At the r2SCAN+rVV10 level, P2Se in C2/m shows a mean Bader atomic volume of phosphorus of 21.8 Å³ and a mean Bader atomic volume of selenium of 32.7 Å³.

At the r2SCAN meta-GGA level, V4MgLi2B10F2 in R-3m shows an enthalpy of formation of -1.11 eV atom⁻¹.

At the r2SCAN+rVV10 level, Ba5Sb3H in I4/mcm shows an average Bader charge of Ba of 1.27 e, an average Bader charge of Sb of -1.87 e and an average Bader charge of H of -0.76 e.

At the HSE06 hybrid DFT level, OsMg2TlO6 in P-31c shows a maximum local magnetic moment of 1.41 Bohr magnetons, a magnetic polarization J of 0.00 T and an energy of the lowest non-ferromagnetic order relative to the ferromagnetic state of -40.2 meV per magnetic atom.

At the r2SCAN meta-GGA level, Cu2NiP in R3m shows a Ni 3d projected DOS at the Fermi level (states/eV per Ni atom) of 0.57, a Cu 3d projected DOS at the Fermi level (states/eV per Cu atom) of 0.19 and a P 3p projected DOS at the Fermi level (states/eV per P atom) of 0.52.

According to r2SCAN meta-GGA, InAg3Y4 in R-3m (remark: metallic, and in good metals electrons carry most of the heat) has a bulk/shear modulus ratio of 2.68, a speed of longitudinal sound waves of 3.93 km s⁻¹, a transverse sound velocity of 1.96 km s⁻¹, an average elastic wave velocity vm of 2.20 km s⁻¹, a θ_Debye of 226 K and a minimum lattice thermal conductivity of 0.52 W/(m·K).

According to r2SCAN with HSE06 band edges, an Ag interstitial (Ag_i) in silver cobaltite in P63/mmc (remark: further charges may be stable) has a N_unpaired (q = +1) of 0.00 and a N_unpaired (q = 0) of 1.

At the r2SCAN+rVV10 with HSE06 band edges level, interstitial Te in 2H-MoTe2 in P63/mmc (in the growth that favours it most) (remark: further charges may be stable) shows an energy of defect formation with the Fermi level at the gap centre of 4.03 eV.

According to r2SCAN+rVV10, Pb2RbCs2I7 in I4/mmm has a mean Bader atomic volume of cesium of 44.2 Å³, a mean Bader atomic volume of rubidium of 36.6 Å³, a mean Bader atomic volume of lead of 25.3 Å³ and a mean Bader atomic volume of iodine of 57.1 Å³.

According to r2SCAN+rVV10, PbHfS3 in Pnma (at 600 K) has a lattice thermal conductivity κL in the a direction of 0.49 W/(m·K), a lattice contribution to the b-axis thermal conductivity of 1.5 W/(m·K) and a phonon thermal conductivity parallel to c of 0.43 W/(m·K).

According to r2SCAN+U+rVV10, MoCsBr6 in C2/c has an effective density of states in the valence band at 300 K of 6.9e+19 cm⁻³, an energy separation to the next valence band of the same spin of 0.03 eV and a depth of the opposite-spin valence-band top below the VBM of 0.24 eV.

At the r2SCAN meta-GGA level, Zr2CeLiN4 in Cmcm shows a nearest-neighbour Li–N distance of 1.90 angstrom, a nearest-neighbour Zr–N distance of 2.15 angstrom and a nearest-neighbour Ce–N distance of 2.42 angstrom.

At the r2SCAN+rVV10 level, FrYMnTe3 in Cmcm shows a modulus of the Mn atomic spin moment with SO coupling of 4.26 Bohr magnetons.

According to SevenNet-0 (machine-learned potential), AlCuAg in P-6m2 (remark: without LO-TO splitting) has a top zone-centre optical mode of 279 cm^-1.

At the DFT (PBEsol) level, CuSrBaGe in R3m shows a lowest zone-centre optic mode frequency (negative when imaginary) of 64.79 cm^-1, a ρab (phonon-limited, 300 K) of 64.10 μΩ·cm, a phonon-limited resistivity along the c axis at 300 K of 183.2 μΩ·cm, an electron-phonon coupling constant λ of 0.412 and an electronic mean free path ℓ at 300 K of 3.854 nm.

At the r2SCAN meta-GGA level, indium(III) arsenate in I41/amd shows a lowest zone-centre optic mode frequency (negative when imaginary) of 74.87 cm^-1, an average high-frequency dielectric constant of 3.691, a long-wavelength index of refraction (isotropic average) of 1.921 and a linear birefringence (e-ray index minus o-ray index) of 0.127.